First-principles data

Formula; Symmetry; Method; Result
Fr2TlInCl6; Fm-3m; r²SCAN+rVV10; "per-atom electron population of the occupied Cl(3p) states 5.5; centroid of the occupied Cl 3p PDOS (E_VBM = 0) -2.13 eV"
Y4PtAg3; P4/mmm; r²SCAN; "per-atom electron population of the occupied Y(4d) states 2.1; band center ε_4d − EF of occupied Y states -2.16 eV; per-atom electron population of the occupied Pt(5d) states 9.0; band center ε_5d − EF of occupied Pt states -3.42 eV; per-atom electron population of the occupied Ag(4d) states 9.7; band center ε_4d − EF of occupied Ag states -5.24 eV"
ilmenite-type lithium metatantalate; -; r²SCAN; "per-atom electron population of the occupied Ta(5d) states 2.3; centroid of the occupied Ta 5d PDOS (E_VBM = 0) -3.20 eV; per-atom electron population of the occupied O(2p) states 4.9; centroid of the occupied O 2p PDOS (E_VBM = 0) -1.78 eV"
YAgOTe; P4/nmm; r²SCAN; "per-atom electron population of the occupied Te(5s) states 1.8; centroid of the occupied Te 5s PDOS (E_VBM = 0) -11.23 eV; per-atom electron population of the occupied Te(5p) states 4.8; centroid of the occupied Te 5p PDOS (E_VBM = 0) -2.55 eV"
C3H12N12O3; P-1; r²SCAN+rVV10; "per-atom electron population of the occupied C(2p) states 2.2; centroid of the occupied C 2p PDOS (E_VBM = 0) -5.60 eV; per-atom electron population of the occupied H(1s) states 0.5; centroid of the occupied H 1s PDOS (E_VBM = 0) -6.28 eV; per-atom electron population of the occupied O(2p) states 4.3; centroid of the occupied O 2p PDOS (E_VBM = 0) -3.45 eV"
Hf6NiRh5; Immm; r²SCAN; "per-atom electron population of the occupied Hf(5d) states 2.9; band center ε_5d − EF of occupied Hf states -3.18 eV; per-atom electron population of the occupied Ni(3d) states 8.8; band center ε_3d − EF of occupied Ni states -2.26 eV; per-atom electron population of the occupied Rh(4d) states 8.3; band center ε_4d − EF of occupied Rh states -3.46 eV"
Zr5Au3S; P63/mcm; r²SCAN; "per-atom electron population of the occupied Zr(4d) states 3.1; band center ε_4d − EF of occupied Zr states -2.17 eV; per-atom electron population of the occupied Au(5d) states 9.5; band center ε_5d − EF of occupied Au states -5.23 eV; per-atom electron population of the occupied S(3p) states 4.4; band center ε_3p − EF of occupied S states -5.86 eV"
Y4ZnAl12; Im-3m; r²SCAN; "per-atom electron population of the occupied Y(4d) states 2.5; band center ε_4d − EF of occupied Y states -2.49 eV; per-atom electron population of the occupied Zn(3d) states 9.9; band center ε_3d − EF of occupied Zn states -8.20 eV; per-atom electron population of the occupied Al(3p) states 2.2; band center ε_3p − EF of occupied Al states -3.48 eV"